First-principles data

According to r²SCAN, CoPtZn2 [Fm-3m] has a DOS at EF of 0.27 per eV per atom. At the r²SCAN level, orthorhombic NiO36Si2Sr18Ti6 [Fmmm, #69] shows a volume per atom of 13 Å³ per atom. At the r2SCAN+U level, rhombohedral FeNi2O24P6Ti3 [R3, #146] shows a B0 of 139 GPa. At the r²SCAN level, orthorhombic Co3Mn2Zn3 [Pmmm, #47] shows a CIELAB lightness L* of 80, a color coordinate a* of 2, a CIE b* of 4 and a chroma in the CIE L*a*b* colour space of 4. At the r²SCAN level, a chemically disordered alloy of CuW0.5Mo0.5O4 [P-1, #2] shows a formation energy from the elements of -1.7 eV/atom. According to HSE, monoclinic AlN3SiSr [P21, #4] has a calculated minimum direct band gap of 4.76 eV. According to r2SCAN+rVV10, rhombohedral CeRb4Sc3Te8 [R-3m, #166] has a formation energy from the elements of -1.5 eV/atom. At the r2SCAN+rVV10 shifted to the HSE06 gap level, TlSe-type STl shows a calculated absorption onset relative to the band gap of 0.76 eV, a direct absorption edge (α = 10 μm⁻¹) of 2.34 eV, an α_dir(589 nm) of 4.2 per μm and a theoretical maximum power conversion efficiency of a 0.5 μm thick solar cell from direct absorption of 12.9 %.